Computed values

Formula, Symmetry, System, Theory, Calculated largest energy gap near the Fermi level [eV], Calculated occupied-unoccupied gap [eV]
La3SiN3O2, Fmm2, -, M06, 3.309, 3.309
CaGa2O4, Fd-3m, -, MGGAC, 3.727, 3.727
FrMnF3, Pm-3m, "neutral Va_{Mn} center, 30-site supercell", PBEsol, 1.286, 0.000
Sc3AlO6, Cmc21, "S_{O} center (site 2 of 4), 4.17% S substitution", DD-r²SCANH, 6.398, 6.398